Simulation summary

r2SCAN+SOC run on TaW2Nb (Pm) finished: volume = 17 Å³/atom
r2SCAN+SOC run on Ba7SrTi8O24 (I4mm), holes finished: Seebeck coefficient at 900 K (doping 1e+18 per cm³) = 754 μV/K, Seebeck coefficient at 900 K (doping 1e+19 per cm³) = 555 μV/K, Seebeck coefficient at 900 K (doping 1e+20 per cm³) = 357 μV/K, Seebeck coefficient at 900 K (doping 1e+21 per cm³) = 164 μV/K
HSE06 run on Pt5NiCu6 (Immm), (001) surface, 5.7 Å film finished: work function = 5.2 eV
r2SCAN+rVV10 run on cubic BaSe(100) on top of rhombohedral LaAlO3(01-12) finished: work of separation = 0.641 J/m², shortest distance across = 2.59 Å, interface dipole = 0.568 eV
r2SCAN run on Ba8PdAu2 (C2/m, No. 12) finished: bulk over shear modulus = 2.34, longitudinal sound speed = 2.20 km/s, transverse sound speed = 1.15 km/s, mean sound speed = 1.29 km/s, Debye temperature = 105 K, minimum lattice thermal conductivity = 0.19 W/(m K)
r2SCAN+rVV10 run on K2LiRhBr6 (P-3m1) finished: electron mass (in the ab plane) = 0.74 m_e, electron mass (along c) = 10 m_e
r2SCAN run on Cs2RbRuF6 (I4/m) finished: density of states within about 0.2 eV of the Fermi level = 0.825 states/eV per atom, spin polarisation near the Fermi level = -100 %, largest spin moment on one atom = 0.832 μB
r2SCAN run on AgMgIrF6 (P-31c) finished: electron effective mass = 0.62 m_e
r2SCAN+rVV10 run on TbFe(CN)6·4H2O (Cmcm) finished: mean on site force constant (Tb) = 249 N/m, mean on site force constant (Fe) = 530 N/m, mean on site force constant (C) = 722 N/m, mean on site force constant (O) = 579 N/m, mean on site force constant (N) = 654 N/m, mean on site force constant (H) = 273 N/m
r2SCAN run on B2 RuAl (Pm-3m) finished: rms displacement along one axis at 0 K (Ru) = 0.033 Å, rms displacement along one axis at 0 K (Al) = 0.048 Å
r2SCAN+SOC run on VNi12Sb3 (P4/mmm, No. 123) finished: orbital moments (spins along c, V) = -0.003 μB, orbital moments (spins along a, V) = -0.001 μB
r2SCAN run on hexagonal WSi2 (P6222) finished: static dielectric constant = 51
r2SCAN+rVV10 run on Sr2BiInSe5(010) (Cmc2_1, No. 36), top layer Se, then Se, from the bulk band edges finished: surface ionization energy = 6.0 eV
r2SCAN run on Ba3InSb2O9 (P-3m1) finished: plasma frequency = 2.87 eV, rms Fermi velocity = 9.68 ×10⁵ m/s, resistivity times mean free path = 57.8 ×10⁻¹⁶ Ω m², lowest plasma frequency = 1.73 eV, highest plasma frequency = 3.29 eV, resistivity times mean free path along best axis = 43.9 ×10⁻¹⁶ Ω m²
r2SCAN run on NaNi4Cd8 (I4/mmm, No. 139) finished: magnetic moment = 0.0 μB/atom
r2SCAN run on Y2GeMoO8 (I-4) finished: theoretical least direct gap = 2.95 eV
r2SCAN+rVV10 run on BaLaCuS3 (Pnma, No. 62) finished: rms displacement at 298 K (Ba, a) = 0.109 Å, rms displacement at 298 K (Ba, b) = 0.085 Å, rms displacement at 298 K (Ba, c) = 0.097 Å, rms displacement at 298 K (La, a) = 0.080 Å, rms displacement at 298 K (La, b) = 0.076 Å, rms displacement at 298 K (La, c) = 0.103 Å
LDA run on CaTiPt2Sn (I-4m2, No. 119), with the lattice vectors of CaTiPt2Al finished: density of states within about 0.2 eV of the Fermi level = 0.654 states/eV per atom
r2SCAN+rVV10 shifted to the HSE06 gap run on CsNd2CuSe4 (Cmcm) (remark: 4f levels left out) finished: theoretical onset above band gap = 1.21 eV, onset of direct absorption at 10 per μm = 3.10 eV, direct absorption at 589 nm = 0.98 per μm, efficiency of an ideal solar cell 0.5 μm thick by direct absorption = 14.5 %
r2SCAN run on CrUS3 (Pnma, No. 62) finished: plasma frequency = 1.14 eV, rms Fermi velocity = 1.27 ×10⁵ m/s, lowest plasma frequency = 0.47 eV, highest plasma frequency = 1.51 eV
DD-RSH-CAM with spin-orbit coupling run on Be7GeN6 (C222, No. 21) finished: theoretical excess of the least direct gap over the band gap by DD-RSH-CAM = 0.08 eV
HSE06+SOC run on CsLaZnTe3 (Cmcm, No. 63), conduction electrons finished: highest power factor over relaxation time (300 K) = 7.5 ×10¹⁰ W/(m K² s), highest power factor over relaxation time (600 K) = 16 ×10¹⁰ W/(m K² s), highest power factor over relaxation time (900 K) = 26 ×10¹⁰ W/(m K² s)
r2SCAN run on YPd3B (P4mm, No. 99) finished: wavelength (dip in reflectance) = 520 nm, reflectance (dip in reflectance) = 54 %
r2SCAN run on La2Rh3Ir2B4 (Fmmm) finished: field gradient Vzz (La) = 21.9 ×10²¹ V/m², field gradient's asymmetry (La) = 0.92, quadrupole coupling size (La) = 109 MHz, highest NQR line (La) = 21.3 MHz, field gradient Vzz (B) = 0.77 ×10²¹ V/m², field gradient's asymmetry (B) = 0.49